HSE06 hybrid DFT run on Zn2ZrTiN4 (P2/m) finished: cell volume V = 84.31 Å³, number of atoms in the cell = 8, volume per atom = 10.54 Å³
DFT (PBEsol) run on CaScAu2Ga2 (P-3m1) finished: cell volume V (Z = 1) = 117.6 Å³
r2SCAN meta-GGA run on RuMn2Al3 (P4/mmm) (remark: doubtful) finished: cell volume V = 81.40 Å³, number of formula units Z = 1
DFT-LDA run on B4As3P (P-43m) finished: cell volume V (8 atoms) = 102.2 Å³
MACE-MPA-0 (machine-learned potential) run on Ag4SSe (P4mm) finished: cell volume V = 151.6 Å³, number of formula units Z = 1
r2SCAN meta-GGA run on hexagonal calcium monoaluminate finished: cell volume V (Z = 6) = 536.3 Å³, volume per atom = 12.77 Å³
r2SCAN+rVV10 run on Ta2RhIrSn2 (P-4m2) finished: cell volume V = 116.7 Å³, number of formula units Z = 1
DFT (PBEsol) run on SrRh3Zn2 (P6/mmm) finished: cell volume V (Z = 1) = 102.3 Å³